Within DFT-r2SCAN, O5Rb4Sb2 in C2/m is found to have a density of 4.20 g/cm³ and a cohesive energy of 3.65 eV/atom.
alpha-O4SnW was studied in r2SCAN+rVV10, where its hole mass in the heaviest direction equals 3.75 mₑ, its holes' distance to the next band at their edge equals 0.21 eV, its electrons' least distance to the next band, among the states near their edge equals 0.00 eV, its holes' least distance to the next band, among the states near their edge equals 0.00 eV, its distance from the electrons' edge to the other spin's equals 0.00 eV and its distance from the holes' edge to the other spin's equals 0.00 eV.